First-principles data

[SCAN] Cu6ZnGa in P-6m2, #187: DOS near E_F (about ±0.2 eV) = 0.305 states/eV per atom
[DFT (r2SCAN)] dimolybdenum nitride (Mo2N) in P63/mmc, #194: DOS near E_F (about ±0.2 eV) = 0.765 states/eV per atom
[DFT (r2SCAN)] SrPdSi3 in I4mm, #107: DOS near E_F (about ±0.2 eV) = 0.317 states/eV per atom, isotropically averaged Drude plasma energy = 5.231 eV, ħω_p,ab = 5.753 eV, c-axis Drude plasma frequency = 3.986 eV, product of resistivity and electron mean free path, averaged over directions = 15.12 10⁻¹⁶ Ω m², resistivity–mean free path product in the basal plane = 13.06 10⁻¹⁶ Ω m²
[hybrid DFT (HSE06)] VMoIrAu in Pmmm: DOS near E_F (about ±0.2 eV) = 0.410 states/eV per atom, ⟨v_F⟩ = 5.703 10⁵ m/s, VRH shear modulus G = 151.3 GPa, polycrystalline Young's modulus (Hill) = 384.5 GPa, ν_VRH = 0.271, speed of sound (longitudinal, polycrystalline) = 5.615 km s⁻¹